Calculated properties

With r2SCAN+rVV10, we obtain for orthorhombic Ba₂AuBi₃ (Pmm2, No. 25) a reflectance dip wavelength of 740 nm and a reflectivity at the dip wavelength of 39 %. Calculations on orthorhombic Mg₅Pd₆Bi(010) surface (Cmmm, No. 65) with DFT (r2SCAN) (remark: on the MgPd side of (010), with the saddle 0.26 eV below the gas) yield a kinetic barrier to dissociative adsorption of H₂S gas with the r2SCAN meta-GGA of 0.00 eV. Calculations on triclinic Cu₂NbV₃(PO₄)₆ (P1, No. 1) with r2SCAN+U yield a compression modulus of 83 GPa. With r2SCAN+U, we obtain for orthorhombic CaMg₂VF₈ (Cmmm, No. 65) (calculated at 300 K) a phonon frequency below which 50% of the heat is carried for a grain size of 100 nm of 123 cm^-1 and a phonon frequency below which 90% of the heat is carried for a grain size of 100 nm of 288 cm^-1. With DFT (r2SCAN), we obtain for Y2InN (R-3m) a CIE 1976 lightness of 74, a CIELAB red-green coordinate a* of 2, a b* coordinate in CIELAB colour space of 9 and a chroma (C*ab) of 9. Calculations on monoclinic SrNi₂Bi₂ (P2₁/m, No. 11) with DFT (r2SCAN) yield a minimum nickel–bismuth bond distance d_min of 2.61 Å and a minimum strontium–nickel bond distance d_min of 3.14 Å. Calculations on monoclinic CdInBr₂F (P2₁/m, No. 11) with r2SCAN+rVV10 yield a n(Cd 4d) per atom summed over filled states of 10, a DOS-weighted average of E − E_VBM over occupied Cd 4d states of -8.04 eV, a n(In 5s) per atom summed over filled states of 1.8, a DOS-weighted average of E − E_VBM over occupied In 5s states of -1.64 eV, a n(In 5p) per atom summed over filled states of 0.6 and a DOS-weighted average of E − E_VBM over occupied In 5p states of -2.82 eV. With r2SCAN with HSE06's shift, we obtain for non-crystalline Si₀.₈₁Na₀.₁₁B₀.₀₈Ox (remark: a learned potential made the glass) a calculated Tauc bandgap Eg of 7.453 eV and a RI at 633 nm of 1.476.